Calculated properties

Crystal & Symmetry & Functional & Result \\
\hline
Cd2Sn3O8 & C2/m & DFT-r2SCAN & Sn–O nearest-neighbor distance 2.03 Å; Cd–O nearest-neighbor distance 2.20 Å \\
Gd3InS6 & Pnnm & DFT-r2SCAN & In–S nearest-neighbor distance 2.46 Å; Gd–S nearest-neighbor distance 2.75 Å \\
NaCeTe2 & R-3m & r2SCAN+rVV10 & Ce–Te nearest-neighbor distance 3.20 Å; Na–Te nearest-neighbor distance 3.25 Å \\
Pd4BiP & P2_1/m & DFT-r2SCAN & Pd–P nearest-neighbor distance 2.30 Å; Pd–Bi nearest-neighbor distance 2.83 Å \\
CeGdO2Te & I4mm & DFT-r2SCAN & Gd–O nearest-neighbor distance 2.29 Å; Ce–O nearest-neighbor distance 2.35 Å; Gd–Te nearest-neighbor distance 3.49 Å \\
HoAu2 & I4/mmm & DFT-r2SCAN & distance between nearest gold atoms 2.95 Å; Ho–Au nearest-neighbor distance 3.00 Å \\
Ca4IrZn & C2/c & DFT-r2SCAN & Ca–Ir nearest-neighbor distance 2.92 Å; Ca–Zn nearest-neighbor distance 3.20 Å \\
CsCoF3 & C2/m & r2SCAN+U & Co–F nearest-neighbor distance 2.04 Å; Cs–F nearest-neighbor distance 3.10 Å \\